First-principles data

Ga$_3$AlO$_6$ (Cm, No. 8) by PBE -> unit-cell volume 212.0 Å³, number of formula units Z 2
Ga$_2$ClBr$_5$ (Pm, No. 6) by r2SCAN+D3(BJ) -> conventional cell volume 260.1 Å³, number of formula units Z 1